When a cubic TaN (100)/orthorhombic ZrO₂ (100) stack is calculated with r2SCAN+rVV10 (remark: this method failed a lab check: work of separation), the interfacial work of separation is 2.55 J/m^2.